Calculated properties

With HSE06 + SOC, we obtain for AgIn5Se8 (silver indium selenide) (space group P-42m) a ratio of a-axis electrical conductivity to relaxation time at 900 K without doping of 0.0084 ×10¹⁸ per Ω m s and a c-axis electrical conductivity per relaxation time σ/τ of the undoped material at 900 K of 0.0064 ×10¹⁸ per Ω m s.
Calculations on Y2AuGa3 (space group P3m1) with DFT (r2SCAN) yield a heat of formation of -0.82 eV atom⁻¹.
With r²SCAN+U, we obtain for TiWO4 (titanium tungsten oxide) (space group P2/m) a modulus of rigidity of 100 GPa, a Young's modulus (Y) of 264 GPa, a Poisson ratio of 0.32, a calculated density of 7.41 g cm⁻³, a bulk modulus of 242 GPa and an AU of 1.7.
With HSE06 + SOC, we obtain for HgCdTe (Hg fraction 0.25)/CdSeTe (Te fraction 0.625), pseudomorphic on CdTe(001) an Ec(CdSe0.375Te0.625) - Ec(Hg0.25Cd0.75Te) of 0.028 eV, an Ev(Hg0.25Cd0.75Te) - Ev(CdSe0.375Te0.625) of 0.228 eV, a computed band gap of Hg0.25Cd0.75Te of 0.805 eV and a computed band gap of CdSe0.375Te0.625 of 1.061 eV.
With vdW-DF2, we obtain for ordered GaSb0.875P0.125 (space group P3m1) an E_mix (ref. GaP and GaSb, both P63mc) of 23.44 meV atom⁻¹.
Calculations on YbNi4Au intermetallic (space group F-43m) with hybrid DFT (HSE06) yield a DOS within ~0.4 eV of EF of 0.584 states/eV per atom, a spin polarization near the Fermi level of -69.87 % and a largest on-site spin moment of 0.693 Bohr magnetons.
Calculations on RbScGaF7 (space group Amm2) (+2.4% uniaxial strain along [001]) with hybrid DFT (HSE06) yield an a of 3.970 angstrom, a b of 6.336 angstrom, a cell length c of 11.02 angstrom, a calculated density of 3.992 g cm⁻³, an average nearest-neighbor distance of 2.072 angstrom and a shortest center-to-vertex distance in the Rb coordination polyhedron of 2.842 angstrom.
Calculations on the (100) MoGeSi surface (space group P4/nmm) (film thickness 13.6 Å) with PET-OMat-S (machine-learned potential) yield a surface energy γ of 1.83 J m-2.
With r²SCAN with HSE06 band edges, we obtain for Nd on Mg's site in Mg2PN3 (space group Cmc21) a full width at half maximum of the emission band at 300 K for hole capture at charge 0 of 0.63 eV.
With r²SCAN+rVV10, we obtain for Ca2SnBi6 (space group C2/m) an elastic constant C44 of 31.8 GPa, an elastic constant C55 of 16.2 GPa, an elastic constant C66 of 14.1 GPa, an elastic constant C15 of 7.2 GPa, an elastic constant C25 of -4.8 GPa and an elastic constant C35 of 4.3 GPa.
Calculations on Sc5MgAl6 intermetallic (space group Immm) with DFT (r2SCAN) yield a number of 3d electrons per scandium atom in filled states of 2.0, an occupied Sc 3d band centre relative to EF of -1.89 eV, a number of 3p electrons per aluminum atom in filled states of 2.4 and an occupied Al 3p band centre relative to EF of -2.81 eV.
With r²SCAN+rVV10, we obtain for ErIBr2 (space group C2/m) a hole mass mh at 3 degrees from [101] of 0.66 mₑ, a hole eff. mass (b direction) of 1.9 mₑ and a hole mass mh at 2 degrees from [10−1] of 3.6 mₑ.
Calculations on Ti8TaNb6 (space group R-3) with DFT (r2SCAN) yield an elastic constant C15 of 4.1 GPa.
Calculations on a neutral Ru antisite on the Ta site in TaRuP (tantalum ruthenium phosphide) (space group Pnma) (24-atom simulation cell) with DFT (PBEsol) yield a DOS within ~0.4 eV of EF of 0.398 states/eV per atom.
With r²SCAN+rVV10, we obtain for monolayer MoSSe (S side down) on In(101) a work per unit area to rigidly separate the interface of 0.516 J m-2, a vertical distance between the monolayer and the surface of 3.011 angstrom and a contact work function of 3.879 eV.
Calculations on Mg3Co2Si (space group Fd-3m) with DFT (r2SCAN) yield a computed energy band gap of 0.00 eV.